First-principles data

- Li4Cr3V3O12 in P-1, #2: r2SCAN+U E_hull 61 meV atom⁻¹, D_calc 4.15 g cm⁻³
- CsBiCdI6 in P312, #149: r2SCAN+rVV10 E_hull 61 meV atom⁻¹, cohesive energy E_c 2.31 eV/atom, D_calc 4.56 g cm⁻³, heat of formation with spin-orbit effects included -0.781 eV/atom
- Na2TlPuBr8 in P2/m: r2SCAN+U E_hull 31 meV atom⁻¹, D_calc 4.75 g cm⁻³
- Mn4(P4O13)(PO4)(P2O7) in P-1, #2: r2SCAN+U E_hull 21 meV atom⁻¹, D_calc 3.14 g cm⁻³
- NaYMnBr6 in P-31c: r2SCAN+U+rVV10 E_hull 6 meV atom⁻¹, D_calc 3.99 g cm⁻³
- palladium(II) selenite in Pnma, #62: r2SCAN E_hull 20 meV atom⁻¹, cohesive energy E_c 3.69 eV/atom, D_calc 5.58 g cm⁻³
- AgNb2F12 in P-1, #2: r2SCAN+rVV10 E_hull 0.0 meV atom⁻¹, cohesive energy E_c 4.78 eV/atom, D_calc 4.14 g cm⁻³
- IrWSe4 in Cm, #8: r2SCAN+rVV10 E_hull 101 meV atom⁻¹, cohesive energy E_c 4.88 eV/atom, D_calc 8.86 g cm⁻³, heat of formation with spin-orbit effects included -0.398 eV/atom
- Cu2NiAsO6 in C2/c: r2SCAN+U E_hull 92 meV atom⁻¹, D_calc 5.97 g cm⁻³
- pyrochlore bismuth zirconate: r2SCAN E_hull 75 meV atom⁻¹, cohesive energy E_c 5.81 eV/atom, D_calc 7.67 g cm⁻³, heat of formation with spin-orbit effects included -2.453 eV/atom
- CuScSnSe3 in Pnma, #62: r2SCAN E_hull 24 meV atom⁻¹, cohesive energy E_c 4.13 eV/atom, D_calc 5.41 g cm⁻³, heat of formation with spin-orbit effects included -0.995 eV/atom
- Rb2KAsO4 in I-42m: r2SCAN E_hull 86 meV atom⁻¹, cohesive energy E_c 3.85 eV/atom, D_calc 3.52 g cm⁻³